First-principles data

orthorhombic BaAgAuGa2 in Imm2 / DFT (LDA) / DOS within ~0.2 eV of EF 0.388 states/eV per atom
cubic ScCo2Zr in Fm-3m / r²SCAN+SOC / DOS within ~0.2 eV of EF 0.394 states/eV per atom / maximum spin magnetic moment on a single atom 1.189 μB / highest atom-resolved orbital moment mL in absolute value 0.039 μB
RbIr3O6 in C2/m / DFT (r2SCAN) / DOS within ~0.2 eV of EF 0.717 states/eV per atom
IrPt3 in Pm-3m, on the lattice of IrRh3 / DFT (r2SCAN) / DOS within ~0.2 eV of EF 1.258 states/eV per atom / Drude plasma energy ħω_p averaged over directions 9.016 eV / directionally averaged resistivity–mean free path product 3.888 10⁻¹⁶ Ω m²
tetragonal AuCu in I4_1/amd / r²SCAN+D3(BJ)-ATM / DOS within ~0.2 eV of EF 0.270 states/eV per atom / Fermi-surface average of vF 11.84 10⁵ m/s
monoclinic PdNb2Se6 in C2/m, with the lattice vectors of PdNb2S6 / HISS / DOS within ~0.2 eV of EF 0.116 states/eV per atom
tetragonal Ta5Rh2 in I4/mmm / r²SCAN+rVV10 / DOS within ~0.2 eV of EF 0.906 states/eV per atom
tetragonal Nb2MoNi in P4/mmm / DFT (PBEsol) / DOS within ~0.2 eV of EF 0.964 states/eV per atom / Fermi-surface average of vF 3.198 10⁵ m/s / Hill shear modulus 63.26 GPa / Young's modulus E in the Hill approximation 172.9 GPa / elastic constant C11 343.1 GPa / elastic constant C12 175.0 GPa